When AuCd5 (space group P21/m) is calculated with r2SCAN meta-GGA, the unit cell volume (12 atoms) is 252.0 Å³. When cubic spinel V₂ZnO₄ is calculated with DFT (PBE), the unit cell volume is 596.4 Å³, the number of atoms in the cell is 56 and the volume per atom is 10.65 Å³. We ran r2SCAN+rVV10 on Pu2ICl3 (space group C2/m) and found that its unit cell volume is 806.9 Å³ and its number of atoms in the cell is 24. When VTi₄ZrN₆ (space group R3, no. 146) is calculated with DFT (PBEsol), the unit-cell volume (hexagonal axes, Z = 3) is 344.5 Å³. We ran r2SCAN meta-GGA on Ba₃Ge₂Si₂Se (space group I4cm, no. 108) and found that its cell volume V (32 atoms) is 994.9 Å³. We ran r2SCAN meta-GGA on FeZnO₂ (space group P4/mmm, no. 123) and found that its volume of the conventional unit cell is 39.33 Å³ and its number of formula units Z is 1. When InAuO₂ (space group P4/mmm, no. 123) is calculated with rVV10, the unit cell volume (Z = 1) is 62.04 Å³. When GdAlO3 perovskite (space group Pnma) is calculated with optB86b-vdW, the volume of the conventional unit cell (20 atoms) is 209.0 Å³.